Compound	Symmetry	Functional	Result
ZrTi2InN	P4/mmm	r2SCAN	zz component of the N electric-field-gradient tensor in its principal axis system 0.98 ×10²¹ V/m²; asymmetry parameter of the electric field gradient at N 0.02; N NQCC (absolute value) 0.487 MHz; maximum nitrogen nuclear quadrupole resonance (NQR) frequency 0.367 MHz
Hf5Ir3	P63/mcm	r2SCAN	Hf 5d partial density of states at the Fermi level per eV per Hf atom 0.98; Ir 5d partial density of states at the Fermi level per eV per Ir atom 0.23